formula, system, functional, photodiode bandwidth [GHz], quantum efficiency at 266 nm [%], bandwidth-efficiency product [GHz], saturation current density [A/cm²]
rhombohedral Zn₂GeO₄, "wavelength: 266, thickness: 1200, diameter: 40, bias: 3, gap: HSE06, bands: semilocal", "a photodiode's simulation (drift-diffusion, with HSE06's gap and AMSET on r2SCAN's bands)", 10.91, 100, 10.91, 937.3